DFT results

r²SCAN run on CdHg3MgSe5 (C2221) finished: volume of the unit cell (40 atoms) = 1151 Å³
SevenNet-0 (machine-learned potential) run on Mg2BiSbO6 (R-3) finished: volume of the unit cell (hexagonal axes) = 389.9 Å³, number of formula units Z = 3, volume per atom = 13.00 Å³
r²SCAN run on Ba2RhNbO6 (Fm-3m) finished: volume of the unit cell (40 atoms) = 531.5 Å³, volume per atom = 13.29 Å³
r²SCAN run on orthorhombic ThV2O9Se (Pbcm, orthorhombic) finished: volume of the unit cell = 714.0 Å³, number of atoms in the cell = 52, volume per atom = 13.73 Å³